Computed values

With r2SCAN+rVV10, we obtain for CsAgSe [Cmcm] a valence-band separation E<sub>v1</sub> − E<sub>v2</sub> of 0.00 eV.
Calculations on creedite (Ca<sub>3</sub>Al<sub>2</sub>(SO<sub>4</sub>)(OH)<sub>2</sub>F<sub>8</sub>·2H<sub>2</sub>O) with r2SCAN meta-GGA yield a shear modulus G of 32.2 GPa, a modulus of elasticity of 83.2 GPa, a Poisson coefficient of 0.29, a density ρ of 2.75 g/cm^3, a bulk modulus of 64.9 GPa and a universal anisotropy index (5G_V/G<sub>R</sub> + K<sub>V</sub>/K<sub>R</sub> − 6) of 0.61. Experimentally, it has a density of 2.738 g/cm³ (creedite, single crystal, calculated from X-ray cell).